First-principles data

Q: What does vdW-DF-C09 give for tetragonal Cu2AlGaSe4 [I-4, tetragonal]?
A: The conventional cell volume is 354.3 Å³, the number of atoms in the cell is 16 and the volume per atom is 22.15 Å³.